ordered Hg0.2Mg0.8S [I-4m2]
functional: SCAN+rVV10
volume of the conventional unit cell: 458.4 Å³
number of atoms in the cell: 20
volume per atom: 22.92 Å³

PtAgSb [F-43m]
functional: LDA
volume of the conventional unit cell: 241.3 Å³
number of formula units Z: 4

Cr6C5 [C2/m]
functional: GGA-PBEsol
volume of the conventional unit cell (Z = 2): 196.6 Å³

RuScCaO6 [P-31c]
functional: r²SCAN
volume of the conventional unit cell: 232.9 Å³
number of formula units Z: 2